Calculated properties

DFT-r2SCAN gives Y2InSbO7 (Imma) an isochoric heat capacity CV at T = 50 K of 33 J/(mol K), an isochoric heat capacity CV at T = 100 K of 90 J/(mol K), an isochoric heat capacity CV at T = 200 K of 172 J/(mol K), an isochoric heat capacity CV at T = 298 K of 213 J/(mol K), an isochoric heat capacity CV at T = 600 K of 255 J/(mol K) and an isochoric heat capacity CV at T = 1000 K of 267 J/(mol K).
DFT-r2SCAN gives Co3Pt (#139) an E_above_hull of 51 meV per atom, a cohesive energy Ec of 5.03 eV/atom, an electronic DOS g(EF) of 0.80 per eV per atom, an unenhanced Sommerfeld coefficient γ of 7.48 mJ/(mol K²), a ρ of 12.71 g cm⁻³ and an E_form (SOC) of -0.061 eV/atom.